- Ba2SrNp3N8 (R3m, rhombohedral): r²SCAN hole effective mass in the ab plane 25 mₑ, hole effective mass along [001] 5.5 mₑ
- Tl3PaU2Te6 (C2/m, monoclinic): HSE calculated bandgap 0.00 eV
- LiLaS2 (P-3m1), on the lattice of LiYS2: HSE calculated bandgap 2.47 eV
- BaIr2Sb2 (P21/m): r²SCAN per-atom electron population of the occupied Ba(5p) states 6.0, Ba 5p-band center vs. EF (occupied states) -13.23 eV, per-atom electron population of the occupied Ir(5d) states 8.3, Ir 5d-band center vs. EF (occupied states) -2.51 eV, per-atom electron population of the occupied Sb(5s) states 1.6, Sb 5s-band center vs. EF (occupied states) -9.99 eV
- Th3SnN3 (C2/m, monoclinic): r²SCAN G-modulus 45.1 GPa, modulus of elasticity in tension 119 GPa, Poisson's ratio (μ) 0.31, mass density 9.24 g/cm³, incompressibility K 106 GPa, universal elastic anisotropy (AU) 0.23
- Sn0.56Ga0.22Zn0.13In0.09O1.72 glass: r²SCAN (remark: a learned potential made the glass) static k value 14.351
- ordered Ba3AsI0.5Br1.5 (C2/m, monoclinic): r2SCAN+rVV10 bare plasma frequency ωpl 2.72 eV, rms Fermi velocity ⟨v_F²⟩^(1/2) 5.49 ×10⁵ m/s, product of resistivity and mean free path 38.6 ×10⁻¹⁶ Ω m², minimum plasma frequency 2.57 eV, maximum plasma frequency 2.86 eV, electrical resistivity times electron mean free path (ρ·λ) for transport along the best axis 35.9 ×10⁻¹⁶ Ω m²
- C13H9NSe (P2_12_12_1, orthorhombic), under 2 GPa: r2SCAN+D3(BJ) (remark: without LO-TO splitting) highest-frequency Γ mode without LO–TO splitting 3239 cm^-1
- palladium(II) selenide (PdSe) (R3m, rhombohedral): r²SCAN density of states N(E) averaged over approximately EF ± 0.2 eV 0.457 states/eV per atom
- ordered ScGe0.5Si0.5 (P2_1/m, monoclinic): r²SCAN average Bader charge of Sc 1.47 e, average Bader charge of Ge -1.51 e, average Bader charge of Si -1.43 e
- C4H4O2 (P-1, triclinic), under 2 GPa: GLLB-SC harmonic average of the effective mass of holes over crystal directions 2.928 mₑ
- In3Sb5O12 (I-43m, cubic): r²SCAN V/N 14.8 Å^3/atom
- ZnNbVO6 (Cm, monoclinic): HSE mass density 4.797 g/cm³, average nearest-neighbor distance ⟨dNN⟩ 1.793 angstrom, length of lattice vector a 9.542 angstrom, b lattice parameter 3.653 angstrom, c-axis length 6.553 angstrom, ∠(a, c) of the conventional cell 112.3 °
- CdAgRhH6 (F-43m, cubic): GGA-PBEsol static dielectric constant 30.4
- P63/mmc Ti(10-11) on I-42d AgInSe2(103): r2SCAN+rVV10 (remark: this method failed a lab check: work of separation) W_sep 3.19 J m-2
- Au6Al (R-3, rhombohedral): r²SCAN optical reflectance for 589 nm light 70.23 %, 589 nm extinction coefficient 3.411, 193 nm extinction coefficient 1.512
- Sc4Rh2PtAu (R-3m, rhombohedral): r²SCAN wavelength of the dip in R(λ) 480 nm, reflectance at the dip 25 %
- Rb2NaCoF6 (110) surface (Immm, orthorhombic), terminated by half a plane of Rb over F: r2SCAN+U local magnetic moment of the topmost Co atoms 3.11 μB
- Li2GeF6 (P42/mnm), electrons: HSE06 with spin–orbit coupling thermopower at 600 K for a doping level of 1e+18 cm⁻³ -556 uV/K, thermopower at 600 K for a doping level of 1e+19 cm⁻³ -359 uV/K, thermopower at 600 K for a doping level of 1e+20 cm⁻³ -173 uV/K, thermopower at 600 K for a doping level of 1e+21 cm⁻³ -47 uV/K
- Ti2Cd (P6_3/mmc, hexagonal): HISS (remark: doubtful: the run may have ended in a false, metastable or unconverged electronic or spin state) net magnetic moment μ 0.75 μB/atom
- calcium orthovanadate (Ca3V2O8) (C2/m, monoclinic), valence-band holes: HSE06 with spin–orbit coupling maximum power factor per unit relaxation time (PF/τ) at 300 K 12 ×10¹⁰ W/(m K² s), maximum power factor per unit relaxation time (PF/τ) at 600 K 24 ×10¹⁰ W/(m K² s), maximum power factor per unit relaxation time (PF/τ) at 900 K 28 ×10¹⁰ W/(m K² s)
- Au2AgZn (Pm, monoclinic): r²SCAN formation energy from the elements -0.10 eV atom⁻¹
- ordered Mo0.5W0.5 (P4/mmm, tetragonal), superlattice with a 3 + 3 repeat: DFT-LDA density of states N(E) averaged over approximately EF ± 0.4 eV 0.605 states/eV per atom
- ordered Mg0.5Zn0.5MoO4 (P2, monoclinic): HSE06@PBE calculated lowest direct band-gap energy E_dir 4.211 eV
- VMnRh4Ga2 (P4/mmm, tetragonal): r²SCAN interband ε2 averaged over 800–2500 nm 32
- RbC8 (Fddd): r²SCAN 44 component of the elastic stiffness tensor in Voigt notation 4.9 GPa, 55 component of the elastic stiffness tensor in Voigt notation 4.1 GPa, 66 component of the elastic stiffness tensor in Voigt notation 271 GPa
- Rb2CdFeCl6 (C2/m, monoclinic): r2SCAN+U+rVV10 closest Fe–Cl contact distance 2.47 angstrom, closest Cd–Cl contact distance 2.58 angstrom, closest Rb–Cl contact distance 3.26 angstrom
- La5Ag2Sn (I4/mcm, tetragonal): r²SCAN 5d-projected local density of states at the Fermi level per eV per lanthanum atom 1.21, 4f-projected local density of states at the Fermi level per eV per lanthanum atom 0.11, 4d-projected local density of states at the Fermi level per eV per silver atom 0.068, 5s-projected local density of states at the Fermi level per eV per tin atom 0.036, 5p-projected local density of states at the Fermi level per eV per tin atom 0.25
- MgHfZr2 (P4/mmm, tetragonal): r²SCAN 11 component of the elastic stiffness tensor in Voigt notation 148 GPa, 12 component of the elastic stiffness tensor in Voigt notation 35.0 GPa, 13 component of the elastic stiffness tensor in Voigt notation 60.4 GPa, 33 component of the elastic stiffness tensor in Voigt notation 85.1 GPa, 44 component of the elastic stiffness tensor in Voigt notation 60.7 GPa, 66 component of the elastic stiffness tensor in Voigt notation 26.4 GPa
- Sm3TbO6 (R-3, rhombohedral): r²SCAN (remark: 4f levels left out) formation energy relative to the convex hull 10 meV atom⁻¹, mass density 7.29 g/cm³
- Ti3Co4In (P4/mmm): r²SCAN principal EFG component Vzz at the Co site 1.76 ×10²¹ V/m², η of the EFG at Co 0.61, Co quadrupolar coupling magnitude 17.9 MHz, max. NQR freq. (Co) 3.68 MHz, principal EFG component Vzz at the In site 1.23 ×10²¹ V/m², η of the EFG at In 0.00
- LiAgGa2Se3Te (P1), on the lattice of LiAgAl2Se3Te: r²SCAN lowest optical-branch frequency at the BZ center (negative for an imaginary mode) 41.51 cm^-1, average high-frequency dielectric constant 6.808, static refractive index n(0) averaged over directions 2.609